Computed values

Ti2CoPt2CuAl2 [P-4m2, #115] was studied in DFT-r2SCAN, where its formation energy equals -0.82 eV per atom.